Calculated properties

compound  symmetry  theory  remark  result
Bi2TeSeS  C2/m  r2SCAN+D3(BJ)  -  volume of the conventional unit cell (Z = 4) 600.0 Å³
tetragonal K2NaNbSe4  I-42m  MS1  -  unit-cell volume 496.7 Å³; number of atoms in the cell 16; volume per atom 31.04 Å³
tetragonal Ba2SbF  P4/mmm  DFT (PBE)  -  unit cell volume (4 atoms) 142.3 Å³
tetragonal LaMnSiF  P4/nbm  r2SCAN meta-GGA  -  cell volume (Z = 8) 584.0 Å³
tetragonal Ni4FePt3  I4/mmm  r2SCAN meta-GGA  -  unit cell volume 203.9 Å³; number of atoms in the cell 16
ScZrAl2  Cmmm  r2SCAN meta-GGA  -  conventional cell volume 154.2 Å³; number of atoms in the cell 8
orthorhombic Pb2ZrTiO6  Pmm2  r2SCAN meta-GGA  -  cell volume (10 atoms) 138.0 Å³
MnP-type PtGe  Pnma  rVV10  -  unit-cell volume 140.4 Å³; number of atoms in the cell 8
orthorhombic MgZr3Zn2NiAl2  Amm2  DFT (PBEsol)  -  unit cell volume (Z = 2) 304.8 Å³
rhombohedral PbHfO3  R3m  HSE06 hybrid DFT  -  volume of the conventional unit cell (hexagonal axes, 15 atoms) 216.6 Å³
Heusler Ru2MnSi  Fm-3m  OFR2  -  unit cell volume (Z = 4) 200.8 Å³
LaPt  P63/mmc  HSE06 hybrid DFT  -  unit cell volume 106.4 Å³; number of formula units Z 2
orthorhombic MgZn2O3  Imm2  PET-OMAD-S (machine-learned potential)  -  volume of the unit cell (12 atoms) 142.1 Å³
trigonal BaPbSO6  P312  vdW-DF2  -  volume of the conventional unit cell (9 atoms) 142.8 Å³
orthorhombic TaZr2TiSi8  Amm2  DFT (PBEsol)  -  unit cell volume 367.1 Å³; number of formula units Z 2; volume per atom 15.30 Å³
orthorhombic ZrGeO4  Pmc21  rigid-ion Morse (force field)  doubtful: it relaxed to a cell whose proportions differ from the given one's by over 8%  unit cell volume 137.7 Å³; number of formula units Z 2